First-principles data

At the PET-OMAD-S (machine-learned potential) level, AlTi4C2Se (P-6m2, No. 187) shows an atomic volume of 13.4 Å3/atom.
According to DFT-HSE06, Sn3Pb3Se2Te4 (C2/m, No. 12) has a calculated width of the largest electronic gap close to EF of 0.450 eV and a calculated E_gap (HOMO-LUMO) of 0.450 eV.
According to DFT-r2SCAN, InPtCe (P-62m, No. 189) has a vibrational Helmholtz energy A_vib at 50 K of 17 meV per atom, a vibrational Helmholtz energy A_vib at 100 K of 10 meV per atom, a vibrational Helmholtz energy A_vib at 200 K of -20 meV per atom, a vibrational Helmholtz energy A_vib at 298 K of -62 meV per atom, a vibrational Helmholtz energy A_vib at 600 K of -234 meV per atom and a vibrational Helmholtz energy A_vib at 1000 K of -523 meV per atom.
At the DFT-r2SCAN level, Mg2ScLa5 (I4/mmm, No. 139) shows an atomic volume of 32.8 Å3/atom.
At the r2SCAN+rVV10 level, Bi4PtPd (P21/c, No. 14) shows a DOS at EF with SOC of 0.28 per eV per atom.
According to DFT-PBEsol, the (10-10) surface of Sc3RuAl3Sn2 (P-62m) (18.0 Å film) has a surface energy per unit area of 1.27 J/m².
At the DFT-HSE06 level, InRuSbO6 (P42nm) shows a calculated smallest valence-to-conduction band separation at the same k-point of 2.41 eV.
According to DFT-r2SCAN, the (101) surface of V2C (vanadium hemicarbide) (Pnma, No. 62) (outermost layer V, subsurface V and V) has a displacement of surface vanadium atoms away from the middle of the slab of -0.12 Å.
According to r2SCAN+U+rVV10, MnKFrCl4 (P21/m, No. 11) has a number of 3p electrons per potassium atom in filled states of 6.0, an occupied K 3p band center relative to the valence band maximum of -12.19 eV, a number of 3d electrons per manganese atom in filled states of 5.2, an occupied Mn 3d band center relative to the valence band maximum of -2.49 eV, a number of 3p electrons per chlorine atom in filled states of 5.7 and an occupied Cl 3p band center relative to the valence band maximum of -1.91 eV.
At the DFT-r2SCAN level, In3Sn2 (R-3m) shows a DOS at EF with SOC of 0.49 per eV per atom.
At the PBEsol+DMFT level, CoSr2B2O6 (C2/m, No. 12) (+3% (001) biaxial strain, out-of-plane dimension fixed) shows a maximum dynamically screened moment of a d shell in the paramagnetic state of 2.900 μB and a highest instantaneous on-site magnetic moment of the d electrons of 2.917 μB.
According to DFT-r2SCAN, SrLi2GeSe4 (I-42m, No. 121) has a Ge–Se nearest-neighbor distance of 2.36 Å, a Li–Se nearest-neighbor distance of 2.59 Å and a Sr–Se nearest-neighbor distance of 3.25 Å.
According to DFT-r2SCAN, HfY5 (Cmmm, No. 65) has a μ0M of 0.033 T and a spin polarisation P(EF) of -24 %.
According to DFT-r2SCAN, GaAsO4 (gallium(III) arsenate) (P2/c, No. 13) has a total magnetic moment per atom of 0.00 μB/atom.
According to DFT-PBEsol, hafnium on the lutetium site (Hf_Lu) in AlAuLu (P31m, No. 157) (substituted fraction x = 1/9) has a substitution energy of 0.67 eV.
According to HSE06 with spin–orbit coupling, holes in ordered AlSb0.75As0.25 (P-43m, No. 215) has a max. power factor/τ (T = 300 K) of 5.6 ×10¹⁰ W/(m K² s), a max. power factor/τ (T = 600 K) of 18 ×10¹⁰ W/(m K² s) and a max. power factor/τ (T = 900 K) of 40 ×10¹⁰ W/(m K² s).